Computed values

At the r2SCAN meta-GGA level, Ti₂Ge [P6̄2m] shows a reflectance (450 nm) of 45 %, a reflectance (550 nm) of 43 %, a reflectance (633 nm) of 57 % and a reflectance (650 nm) of 59 %.
According to r2SCAN meta-GGA, YPdPt₄ [F4̄3m] has a reflectance (450 nm) of 62 %, a reflectance (550 nm) of 66 %, a reflectance (633 nm) of 60 % and a reflectance (650 nm) of 58 %.
At the r2SCAN meta-GGA level, CaRu₂GeSi [I4mm] shows a reflectance (450 nm) of 39 %, a reflectance (550 nm) of 46 %, a reflectance (633 nm) of 45 % and a reflectance (650 nm) of 46 %.
According to r2SCAN meta-GGA, Zr₄CuC₂ [Cmcm] has a reflectance (450 nm) of 38 %, a reflectance (550 nm) of 40 %, a reflectance (633 nm) of 43 % and a reflectance (650 nm) of 45 %.
According to r2SCAN meta-GGA, TiCoPdGa [F4̄3m] has a reflectance (450 nm) of 47 %, a reflectance (550 nm) of 50 %, a reflectance (633 nm) of 48 % and a reflectance (650 nm) of 47 %.
According to r2SCAN meta-GGA, SrRuGa₆ [P4/mmm] has a reflectance (450 nm) of 49 %, a reflectance (550 nm) of 51 %, a reflectance (633 nm) of 62 % and a reflectance (650 nm) of 65 %.
According to r2SCAN meta-GGA, ScIr₄Al₃ [P4/mmm] has a reflectance (450 nm) of 47 %, a reflectance (550 nm) of 45 %, a reflectance (633 nm) of 41 % and a reflectance (650 nm) of 41 %.
At the r2SCAN meta-GGA level, ZrTiGa [P4/nmm] shows a reflectance (450 nm) of 47 %, a reflectance (550 nm) of 48 %, a reflectance (633 nm) of 50 % and a reflectance (650 nm) of 50 %.
At the r2SCAN meta-GGA level, Pt₃Zn₃Ga [R3̄m] shows a reflectance (450 nm) of 45 %, a reflectance (550 nm) of 59 %, a reflectance (633 nm) of 70 % and a reflectance (650 nm) of 71 %.
At the r2SCAN+U level, Cu₃Ru₄O₁₂ [Im3̄] shows a reflectance (450 nm) of 35 %, a reflectance (550 nm) of 31 %, a reflectance (633 nm) of 31 % and a reflectance (650 nm) of 31 %.
At the r2SCAN meta-GGA level, La2IrPt3Si4 [P-4m2] shows a reflectance (450 nm) of 43 %, a reflectance (550 nm) of 45 %, a reflectance (633 nm) of 46 % and a reflectance (650 nm) of 47 %.
At the r2SCAN+rVV10 level, Ba4Pt2Bi5 [P2/m] shows a reflectance (450 nm) of 43 %, a reflectance (550 nm) of 45 %, a reflectance (633 nm) of 47 % and a reflectance (650 nm) of 47 %.